DFT (r2SCAN) predicts that La2Sn3 (P-1, no. 2) has a product of resistivity and electron mean free path along the least favourable axis of 59.6 ×10⁻¹⁶ Ω m².